When tetragonal Ta3W2Mo in #123 is calculated with HSE06, the cell volume V (Z = 1) is 100.4 Å³ and the volume per atom is 16.73 Å³. We ran PBEsol on tetragonal Pb4CGe3 in #115 and found that its cell volume V is 224.0 Å³, its number of atoms in the cell is 8 and its volume per atom is 28.00 Å³.